Formula, Symmetry, System, Functional, Remark, Result, expt.
ordered Cd0.5Zn0.5S, P-4m2, -, DFT-PBEsol, -, "frequency of the lowest Γ-point optical mode (negative values denote imaginary frequencies) 61.84 cm-1; mean κ_lat (T = 300 K) 14.38 W m-1 K-1; basal-plane (⊥ c) lattice thermal conductivity at room temperature 14.71 W m-1 K-1; c-axis phonon thermal conductivity κph at room temperature 13.71 W m-1 K-1; isotopically pure lattice thermal conductivity κ_pure at room temperature, averaged over x, y and z 15.37 W m-1 K-1", -
elemental gallium, Cmce, at 10 GPa, MACE-MPA-0 (machine-learned potential), -, frequency of the lowest Γ-point optical mode (negative values denote imaginary frequencies) 82.17 cm-1, -
zinc-blende ZnSe, -, +1.6% biaxial strain in the (001) plane, Stillinger-Weber (force field), -, frequency of the lowest Γ-point optical mode (negative values denote imaginary frequencies) 331.3 cm-1, -
MgS2, Pa-3, -, DFT-PBEsol, -, "frequency of the lowest Γ-point optical mode (negative values denote imaginary frequencies) 113.4 cm-1; mean κ_lat (T = 300 K) 9.984 W m-1 K-1; isotopically pure lattice thermal conductivity κ_pure at room temperature, averaged over x, y and z 10.19 W m-1 K-1", -
rock-salt TiC, Fm-3m, +1.12% shear strain between [110] and [001], DFT-PBEsol, -, frequency of the lowest Γ-point optical mode (negative values denote imaginary frequencies) 534.1 cm-1; λep 0.193; electron mean free path λ (300 K) 22.20 nm, -
ordered Mg0.5Zn0.5O, P3m1, -, PET-OMat-S (machine-learned potential), -, "frequency of the lowest Γ-point optical mode (negative values denote imaginary frequencies) 131.7 cm-1; mean κ_lat (T = 300 K) 40.52 W m-1 K-1; basal-plane (⊥ c) lattice thermal conductivity at room temperature 44.92 W m-1 K-1; c-axis phonon thermal conductivity κph at room temperature 31.73 W m-1 K-1; isotopically pure lattice thermal conductivity κ_pure at room temperature, averaged over x, y and z 43.67 W m-1 K-1", -
rutile tin(IV) oxide, -, -, AM05, -, frequency of the lowest Γ-point optical mode (negative values denote imaginary frequencies) 59.65 cm-1, -
B2 ZrRu, -, -1.5% biaxial strain in the (001) plane, WC, -, frequency of the lowest Γ-point optical mode (negative values denote imaginary frequencies) 197.9 cm-1, -
HfW3Al2C2, P3m1, -, DFT (r2SCAN), -, frequency of the lowest Γ-point optical mode (negative values denote imaginary frequencies) 61.11 cm-1, -
WSiC2, R3m, -, MACE-MPA-0 (machine-learned potential), -, frequency of the lowest Γ-point optical mode (negative values denote imaginary frequencies) 151.5 cm-1, -
ScLiGe, P6_3mc, -, SevenNet-l3i5 (machine-learned potential), doubtful, frequency of the lowest Γ-point optical mode (negative values denote imaginary frequencies) 67.66 cm-1, -
TlLiOS, P4/nmm, -, PBE+D3(BJ), -, frequency of the lowest Γ-point optical mode (negative values denote imaginary frequencies) -96.85 cm-1, -
B2NP, P-4m2, -, PET-MAD-S 1.6+D3(BJ) (machine-learned potential), -, frequency of the lowest Γ-point optical mode (negative values denote imaginary frequencies) 278.8 cm-1, -
tetrataenite (NiFe), -, "+3% biaxial strain in the (100) plane, other dimensions held", DFT-PBEsol, -, frequency of the lowest Γ-point optical mode (negative values denote imaginary frequencies) 185.9 cm-1, -
AgCuAl2, Pmm2, -, DFT-PBEsol, -, frequency of the lowest Γ-point optical mode (negative values denote imaginary frequencies) 92.85 cm-1; λep 0.295; electron mean free path λ (300 K) 17.03 nm, -
PtHg2, P4/mmm, -, DFT (LDA), -, frequency of the lowest Γ-point optical mode (negative values denote imaginary frequencies) 51.44 cm-1, -
ordered PdGe0.25Si0.75, R3, -, PET-OMat-S (machine-learned potential), -, frequency of the lowest Γ-point optical mode (negative values denote imaginary frequencies) 66.06 cm-1, -
Ni2AuSn, Fm-3m, -, DFT-PBEsol, -, frequency of the lowest Γ-point optical mode (negative values denote imaginary frequencies) 136.1 cm-1, -
CdZnSeTe, P3m1, -, PET-OMAD-S (machine-learned potential), -, frequency of the lowest Γ-point optical mode (negative values denote imaginary frequencies) 34.34 cm-1, -
germanium carbide, R-3m, +2% uniaxial strain along [1-100], DFT-PBEsol, -, "frequency of the lowest Γ-point optical mode (negative values denote imaginary frequencies) 127.7 cm-1; mean κ_lat (T = 300 K) 127.3 W m-1 K-1; basal-plane (⊥ c) lattice thermal conductivity at room temperature 135.6 W m-1 K-1; c-axis phonon thermal conductivity κph at room temperature 110.9 W m-1 K-1; isotopically pure lattice thermal conductivity κ_pure at room temperature, averaged over x, y and z 188.6 W m-1 K-1", -
ordered Sn0.5Ge0.5S, Cm, -, PET-OMat-S (machine-learned potential), -, frequency of the lowest Γ-point optical mode (negative values denote imaginary frequencies) 73.66 cm-1, -
Al2BAs3, I-4m2, -1.5% biaxial strain in the (110) plane, DFT-PBEsol, -, "frequency of the lowest Γ-point optical mode (negative values denote imaginary frequencies) 76.27 cm-1; mean κ_lat (T = 300 K) 37.20 W m-1 K-1; basal-plane (⊥ c) lattice thermal conductivity at room temperature 43.95 W m-1 K-1; isotopically pure lattice thermal conductivity κ_pure at room temperature, averaged over x, y and z 37.58 W m-1 K-1", -
LiPb2Sn, Fm-3m, -, rev-vdW-DF2, -, frequency of the lowest Γ-point optical mode (negative values denote imaginary frequencies) 47.66 cm-1, -
nickel monotelluride, P6_3/mmc, on the lattice of PdTe, DFT-PBEsol, -, frequency of the lowest Γ-point optical mode (negative values denote imaginary frequencies) 44.13 cm-1, -
hcp Cd, P63/mmc, at 2 GPa, PBE+D4, -, frequency of the lowest Γ-point optical mode (negative values denote imaginary frequencies) 46.43 cm-1, -
ScCdGe, P63mc, -, SevenNet-l3i5 (machine-learned potential), -, frequency of the lowest Γ-point optical mode (negative values denote imaginary frequencies) 86.03 cm-1, -
ordered Ga0.5Al0.5As, P3m1, at 4 GPa, DFT-PBEsol, -, "frequency of the lowest Γ-point optical mode (negative values denote imaginary frequencies) 52.82 cm-1; mean κ_lat (T = 300 K) 30.24 W m-1 K-1; basal-plane (⊥ c) lattice thermal conductivity at room temperature 32.44 W m-1 K-1; isotopically pure lattice thermal conductivity κ_pure at room temperature, averaged over x, y and z 30.62 W m-1 K-1", "Ga0.5Al0.5As (alloy, F-43m) at ambient pressure: thermal conductivity 11 W/(m K) (alloy)"
TaVN, P4/nmm, -, PET-OMAD-S (machine-learned potential), -, frequency of the lowest Γ-point optical mode (negative values denote imaginary frequencies) 104.1 cm-1, -
BeZnS2, P-4m2, -, DFT-PBEsol, -, "frequency of the lowest Γ-point optical mode (negative values denote imaginary frequencies) 144.2 cm-1; orientationally averaged electronic relative permittivity εr,∞ 5.750; orientationally averaged refractive index in the long-wavelength limit 2.398; refractive index difference ne − no 0.026", -
ZrTiHf2N4, I-4m2, -, DFT-PBEsol, -, "frequency of the lowest Γ-point optical mode (negative values denote imaginary frequencies) 125.5 cm-1; phonon resistivity ρph perpendicular to c at room temperature 16.85 μΩ-cm; ρc (phonon-limited, 300 K) 22.18 μΩ-cm; λep 0.803; electron mean free path λ (300 K) 4.098 nm", -
Cd2HgSeTe2, I-4m2, -, PET-OMAD-S (machine-learned potential), -, frequency of the lowest Γ-point optical mode (negative values denote imaginary frequencies) 21.08 cm-1, -
MoVC, P3m1, -, DFT (r2SCAN), -, "frequency of the lowest Γ-point optical mode (negative values denote imaginary frequencies) 217.6 cm-1; phonon resistivity ρph perpendicular to c at room temperature 14.06 μΩ-cm; ρc (phonon-limited, 300 K) 10.35 μΩ-cm; λep 0.341; electron mean free path λ (300 K) 7.845 nm", -